Al4As3P in P-43m
functional: PET-OMAD-S (machine-learned potential)
cell volume V: 178.0 Å³
number of formula units Z: 1

MnSiO3 in P21/c
functional: BEEF-vdW
cell volume V: 488.4 Å³
number of formula units Z: 8

CuLuO2 in R-3m
functional: PBEsol
cell volume V (hexagonal axes): 172.7 Å³
number of atoms in the cell: 12

AlCu2Ag in Fm-3m
functional: PET-OMat-S (machine-learned potential)
cell volume V: 224.4 Å³
number of formula units Z: 4

CsLaS2O8 in P-3m1
functional: MACE-MPA-0 (machine-learned potential)
cell volume V (12 atoms): 248.4 Å³
volume per atom: 20.70 Å³

Ga2AgAu2 in P-3m1
functional: PBEsol
cell volume V (Z = 1): 91.43 Å³

NiCo5Fe6 in Pmmm
functional: PBEsol
cell volume V: 131.8 Å³
number of formula units Z: 1

In3AlO6 in R-3
functional: r²SCAN
cell volume V (hexagonal axes, 60 atoms): 709.5 Å³